Calculated properties

r²SCAN+rVV10 run on monoclinic AlIn₂YS₆ (C2/c, monoclinic) (remark: without LO-TO splitting) finished: maximum zone-center phonon frequency (no LO-TO splitting) = 484 cm^-1
r²SCAN run on rhombohedral Hg₆CdSe₇ (R3m, rhombohedral) (remark: without LO-TO splitting) finished: maximum zone-center phonon frequency (no LO-TO splitting) = 184 cm^-1
r²SCAN run on MgCd2Se3 (Cc) (remark: without LO-TO splitting) finished: maximum zone-center phonon frequency (no LO-TO splitting) = 286 cm^-1
r²SCAN run on tetragonal MnPdLaGe₂ (I4̄m2, tetragonal), +2% biaxial strain in the (110) plane, other dimensions held (remark: without LO-TO splitting) finished: maximum zone-center phonon frequency (no LO-TO splitting) = 211 cm^-1